First-principles data

ZrMoFe4 (F-43m) | DFT-r2SCAN | d ln M/d ln V: 1.12 | K: 162 GPa
PdTi<sub>3</sub>S<sub>6</sub> (P-31c) | DFT-r2SCAN | E<sub>f</sub>: -1.38 eV/atom